Simulation summary

LaRhPdSbAs [P4/nmm, No. 129], -1.5% isotropic strain within the (001) plane / GGA-PBEsol (remark: doubtful) / near-Fermi-level density of states (DOS, window half-width ≈ 0.2 eV) 0.429 states/eV per atom
La2YAu2 [P4/mbm] / r²SCAN / electronic density of states at the Fermi level N(EF) 1.01 per eV per atom
RuRh₂Ga₄ [I4/mmm, No. 139] / r²SCAN / electronic density of states at the Fermi level N(EF) 0.51 per eV per atom
Ag₂HgBr₂I₂ [P1, No. 1], +0.75% isotropic strain within the (010) plane / r²SCAN / frequency of the lowest Γ-point optical mode (negative values denote imaginary frequencies) 21.49 1/cm / ε∞ (isotropic average) 4.560 / long-wavelength index of refraction (isotropic average) 2.135
NbB₃ [C2/c, No. 15] / r²SCAN / mean Bader atomic volume of niobium 11.5 Å^3 / mean Bader atomic volume of boron 7.7 Å^3
Sr2SiO4 [Fddd], (001) surface, ending in 2 O over Sr2Si, from the bulk band edges / r²SCAN / surface ionization potential 6.4 eV
LaNi₂SnAs [P4/nmm, No. 129] / r²SCAN / real part of the dielectric constant at a wavelength of 633 nm -1.0 / Im(ε) at 633 nm 16
Nb₂VC₂ [C2/m, No. 12] / r²SCAN / G 139 GPa / Young modulus 347 GPa / Poisson ratio 0.25 / crystal density 7.09 g/cm³ / K 234 GPa / universal elastic anisotropy (AU) 0.38
BaCO3 [Pmmn] / HSE / ε_inf 2.97 / index of refraction (n) 1.72 / birefringence 0.160 / below-gap reflectance 0.071 / electronic dipole polarizability 6.30 Å³ per formula unit; vs lab value: BaCO3 (Pnma): refractive index 1.6 (pigment); BaCO3 (witherite, Pnma): size of the birefringence 0.148 (at 589 nm, gamma minus alpha)
Tl3HfF7 [R3m] / r²SCAN / elastic tensor component C11 52.4 GPa / elastic tensor component C12 24.0 GPa / elastic tensor component C13 18.8 GPa / elastic tensor component C33 60.4 GPa / elastic tensor component C44 4.9 GPa / elastic tensor component C14 2.7 GPa
Be₃Zn₂S₅ [R3m, No. 160] / AM05 / calculated Eg 2.6 eV
Ca₂PtCu₃Ge₄ [P4̄m2, No. 115] / r²SCAN / principal component of the electric field gradient at the calcium site 0.38 ×10²¹ V/m² / asymmetry parameter η of the Ca EFG tensor 0.94 / magnitude of the Ca quadrupole coupling constant 0.373 MHz / highest-frequency Ca NQR line 0.072 MHz